TmAu2 in No. 139 / r²SCAN with the RPA's correction / mean formation energy of a set of vacancies (RPA-corrected): 1.65 eV
Zn2VN3 in Cmc21 / DFT-r2SCAN (remark: signs depend on the cell's orientation) / electro-optical coefficient r33: -6.97 pm/V / electro-optical coefficient r42: 2.46 pm/V / electro-optical coefficient r23: 2.32 pm/V / electro-optical coefficient r51: 1.86 pm/V / electro-optical coefficient r13: 0.83 pm/V
YGa2 in No. 141 / DFT-r2SCAN / zz component of the Y electric-field-gradient tensor in its principal axis system: -0.06 ×10²¹ V/m² / (Vxx − Vyy)/Vzz at the Y site: 0.00 / zz component of the Ga electric-field-gradient tensor in its principal axis system: 1.08 ×10²¹ V/m² / (Vxx − Vyy)/Vzz at the Ga site: 0.10 / abs(CQ) for Ga: 4.48 MHz / highest Ga NQR frequency: 2.24 MHz
NiAg4Cu2 in No. 139 / DFT-HSE06 / calculated band gap: 0.00 eV
Ag2AuZn2 in C2/m / DFT-r2SCAN / N(EF) with SOC: 0.24 per eV per atom
Sr2ZnSi in No. 38 / DFT-r2SCAN / small-sphere absorption in water over the 400–700 nm range: 21 μm²/μm³ / small-sphere absorption in water over the 700–1350 nm range: 6.9 μm²/μm³
Rh2AuSi4 in R-3m / DFT-r2SCAN / interband imaginary permittivity ε″ at 3 eV: 11 / interband imaginary permittivity ε″ at 5 eV: 8.9
MnGeTeO6 in No. 163, for T = 600 K / r²SCAN+U / median mean free path of heat-carrying phonons: 18 nm / median speed of heat-carrying phonons: 3.4 km s⁻¹ / median τph (heat carriers): 4.8 ps